formula; space group; case; functional; remark; result
Mn3Al2B2(170) surface; Cmmm; -; r²SCAN; -; specific surface energy 2.23 J m⁻²
monoclinic ZrO2(110)/rhombohedral LiNbO3(11-20) heterojunction; -; -; r2SCAN+rVV10 with HSE06 band edges; -; "hole barrier from the film into the substrate 0.42 eV; electron barrier from the substrate into the film 0.58 eV"
K2AgSb; Cmcm; -; r2SCAN50; -; "computed largest E_g near the Fermi energy 3.626 eV; computed energy gap between occupied and unoccupied states 3.626 eV"
La3Pd2B2N3; I4/mmm; -; r²SCAN; -; "⟨V_Bader⟩(La) 20.0 Å^3; ⟨V_Bader⟩(Pd) 16.7 Å^3; ⟨V_Bader⟩(B) 6.1 Å^3; ⟨V_Bader⟩(N) 15.8 Å^3"
Co2NiGe2; Pmma; -; r2SCAN+SOC; -; magnetic polarization J (spin only) 0.15 T
Nb3Ru4Al; Cmmm; -; SevenNet-0 (machine-learned potential); doubtful: it relaxed to a cell whose proportions differ from the given one's by over 8%; softest optical mode frequency at q = 0 (negative if unstable) 38.81 cm⁻¹
CaAlSn; Pnma; -; r²SCAN; -; "C_abs/V of a small sphere in water (400–700 nm) 12 μm²/μm³; C_abs/V of a small sphere in water (700–1350 nm) 5.2 μm²/μm³"
CdAl4As4Se; R3m; Se vacancy; r2SCAN with HSE06 band edges; further charges may be stable; "(0/2+) thermodynamic transition level above the valence band edge 0.32 eV; (0/2+) thermodynamic transition level below the conduction band edge 1.92 eV; (-/0) thermodynamic transition level above the valence band edge 1.73 eV; (-/0) thermodynamic transition level below the conduction band edge 0.51 eV; (2-/-) thermodynamic transition level above the valence band edge 1.90 eV; (2-/-) thermodynamic transition level below the conduction band edge 0.34 eV"
YNi3Co4O12; Im-3; -; r2SCAN+U; -; density ρ 6.40 g cm⁻³
HgZn2S3; Fdd2; vacancy on the sulfur sublattice, 16b (0.02 0.42 0.62), allowed μ_i giving the lowest defect E_form; r2SCAN with HSE06 band edges; further charges may be stable; formation energy for E_F in the middle of the band gap 1.34 eV
SrCuInS3; Cmcm; -; r²SCAN; -; "E above hull 79 meV per atom; atomization energy per atom 3.99 eV atom⁻¹; density ρ 4.81 g cm⁻³"
Ca2Ni4AgSb3; P-4m2; using the Ca2Pd4AgSb3 cell parameters; r²SCAN; -; "average nearest-neighbour interatomic distance 2.790 Å; average first-shell bond length around the Ni site 2.643 Å"